1. zircon-type hafnium(IV) silicate, Al_{Si}–Si_{Hf} center: r2SCAN meta-GGA (remark: Al_Si–Si_Hf can rearrange into a lower defect) (0/-1) charge transition level above the VBM 0.33 eV, (-1/-2) charge transition level above the VBM 4.71 eV, (-2/-3) charge transition level above the VBM 5.29 eV